r²SCAN predicts that tetragonal Hf3AuCa24O32 (space group P4/mmm) (remark: the magnetic order is undecided) has a magnetic moment of 1.00 μB per formula unit.

LDA predicts that cubic V4Mn3CaO12 (space group Im-3) has a magnetic moment of 18.06 μB per formula unit.

r²SCAN gives CaDy16HfSe7S20 (space group Cm) (remark: 4f moments left out) a magnetic moment of 0.00 μB per formula unit.

PW91 predicts that rhombohedral FeNi (space group R-3m) has a magnetic moment of 3.25 μB per formula unit.

rVV10 gives TaV3S4Se4 (space group P3m1) (remark: another spin order may be lower) a magnetic moment of 2.87 μB per formula unit.

LDA (VWN) gives BaEu4Ca (space group P4/mmm) (remark: another spin order may be lower) a magnetic moment of 30.22 μB per formula unit.

r²SCAN gives tetragonal CoNi4La2Si3 (space group P-4m2) (remark: another spin order may be lower) a magnetic moment of 2.32 μB per formula unit.

LDA gives Ba5Ga (space group P4/mmm) a magnetic moment of 0.00 μB per formula unit.